{"formula": "ZrNb2Ru5B2", "sg": "Cmmm", "case": "recoil-free γ-ray resonance absorption by ruthenium-99", "xc": "r²SCAN", "average isomer shift relative to Ru metal [mm/s]": -0.11}